First-principles data

GGA-PBEsol run on In2Ga3PSb4(11-20) slab [R3m, #160], film thickness 6.5 Å finished: surface energy γ = 0.5 J m⁻²
HSE06 hybrid DFT run on SrSnS2F(1 0 0) slab [P4/nmm, #129], film thickness 5.8 Å (remark: doubtful: it includes the strain energy of another functional's geometry) finished: surface energy γ = 0.5 J m⁻²
PET-OMAD-S (machine-learned potential) run on Ti3VCN3(11-20) slab [R3m, #160], film thickness 7.4 Å finished: surface energy γ = 3.0 J m⁻²
r²SCAN+rVV10 run on TlBrCl [Fmm2], (011) surface finished: surface energy γ = 0.2 J m⁻²
r2SCAN meta-GGA run on La2Fe2Si2C(2 0 -1) slab [C2/m, #12], terminated by Si over Fe finished: surface energy γ = 1.5 J m⁻²
r2SCAN meta-GGA run on Li3TmNi8(10-11) slab [R3m, #160], nonmagnetic calculation finished: surface energy γ = 1.8 J m⁻²
r²SCAN+rVV10 run on Tl2CeSe3 [P21/m], (10-1) surface finished: surface energy γ = 0.3 J m⁻²
r2SCAN meta-GGA run on Si2BSb [I-42d], (211) surface finished: surface energy γ = 1.2 J m⁻²
r²SCAN+rVV10 run on RbBa4Sb3O(1 1 2) slab [I4/mcm, #140], terminated by half a plane of Rb2O2 over Ba finished: surface energy γ = 0.5 J m⁻²
r2SCAN meta-GGA run on BaSr2Ga4(0 0 1) slab [Immm, #71], terminated by Sr over Ga finished: surface energy γ = 0.4 J m⁻²
r2SCAN meta-GGA run on Sc3Ni2In3(21-30) slab [P-62m, #189], nonmagnetic calculation finished: surface energy γ = 1.4 J m⁻²
r2SCAN meta-GGA run on Mn6PtSi [P-6m2], (20-21) surface finished: surface energy γ = 1.6 J m⁻²